First-principles data

Q: What does r2SCAN+rVV10 with HSE06 band edges give for a tetragonal BiOF (001)/cubic CdSe (100) heterostructure?
A: The valence band offset of BiOF with respect to CdSe is -2.26 eV.